Calculated properties

Ti6FeRuRh4 (I4/mmm) by HSEsol => unit-cell volume (Z = 2) 335.6 Å³
OsLa4Br4 (C2/c, no. 15) by r2SCAN+rVV10 => unit-cell volume (Z = 4) 1180 Å³
LaMg5Sr4 (P4/mmm, no. 123) by PBEsol => unit-cell volume (Z = 1) 339.6 Å³
Pb4SSeTe2 (Fmmm, no. 69) by PET-OMAD-S (machine-learned potential) => unit-cell volume 1936 Å³, number of formula units Z 8, volume per atom 30.25 Å³
ZrCaN2O8 (P-3, no. 147) by r2SCAN => unit-cell volume 131.5 Å³, number of atoms in the cell 12
3R-InCuO2 by SevenNet-0 (machine-learned potential) => unit-cell volume (hexagonal axes, Z = 3) 170.5 Å³, volume per atom 14.21 Å³
Zr5O8 (R-3m, no. 166) by r2SCAN => unit-cell volume (hexagonal axes) 520.7 Å³, number of atoms in the cell 39, volume per atom 13.35 Å³
InMg2CuS4 (I-42m, no. 121) by HSE06 => unit-cell volume (16 atoms) 354.2 Å³
LiBiTe2 (Fd-3m) by r2SCAN+rVV10 => unit-cell volume 1874 Å³, number of atoms in the cell 64
Pt7Cu (Fm-3m) by r2SCAN => unit-cell volume (32 atoms) 475.5 Å³
RbGaC9Te2 (Pmna) by r2SCAN+rVV10 => unit-cell volume 1008 Å³, number of atoms in the cell 52, volume per atom 19.38 Å³
GaZnAsS (R3m, no. 160) by r2SCAN+rVV10 => unit-cell volume (hexagonal axes, 12 atoms) 252.4 Å³
PtHfS4 (P2/m, no. 10) by CHGNet 0.3.0+D3(BJ) (machine-learned potential) (remark: doubtful: it relaxed to a cell whose proportions differ from the given one's by over 8%) => unit-cell volume 114.2 Å³, number of atoms in the cell 6, volume per atom 19.03 Å³
CrPt (P4/mmm) by PBEsol (remark: not the ground state) => unit-cell volume 26.35 Å³, number of atoms in the cell 2
SbAs3P12 (R3m, no. 160) by rev-vdW-DF2 => unit-cell volume (hexagonal axes) 981.8 Å³, number of atoms in the cell 48
GaZn6Mg (Pmm2, no. 25) by r2SCAN => unit-cell volume (Z = 1) 128.2 Å³, volume per atom 16.03 Å³